DFT results

According to hybrid DFT (HSE06), CaEuAsCl (#160) has a theoretical band gap of 1.16 eV.

At the hybrid DFT (HSE06) level, Sc₂HfZrN₄ (#10) shows a theoretical band gap of 0.00 eV.

According to hybrid DFT (HSE06), Co₂SiGe (#12) (superlattice period 2 + 2) has a theoretical band gap of 0.00 eV.

At the rSCAN level, Al₂Se₂Te (#109) (uniaxial strain ε = -1.5% along [100]) shows a theoretical band gap of 2.87 eV.

According to hybrid DFT (HSE06), Ga₅N₃S₃ (#25) has a theoretical band gap of 0.44 eV.

According to HISS, WCo (#51) has a theoretical band gap of 0.00 eV.

According to hybrid DFT (HSE06), GeSiO₄ (#65) has a theoretical band gap of 5.26 eV.

At the rev-vdW-DF2 level, KTaF₆ (#148) shows a theoretical band gap of 6.61 eV.

According to hybrid DFT (HSE06), Ce₃ScO₄Br₄ (#38) has a theoretical band gap of 3.41 eV.

According to DFT (r2SCAN), Ag2ZnSnSTe3 (Cm) (remark: doubtful: so small a gap may close between the k-points) has a theoretical band gap of 0.04 eV.

At the PBEsol+D3(BJ) level, Ba₃BiO (#221) (+2% equibiaxial strain in (111)) shows a theoretical band gap of 0.00 eV.

At the DFT (r2SCAN) level, Au5In4Al (P1) shows a theoretical band gap of 0.00 eV.

At the SG4 level, Zn₃Ga₂Se₆ (#146) shows a theoretical band gap of 1.23 eV.

At the hybrid DFT (HSE06) level, Sb₄Te₂S (#166) shows a theoretical band gap of 0.00 eV.

At the hybrid DFT (HSE06) level, K3BiHg2O6 (C2/m) shows a theoretical band gap of 2.36 eV.

According to hybrid DFT (HSE06), KYbP₃O₉ (#188) has a theoretical band gap of 1.94 eV.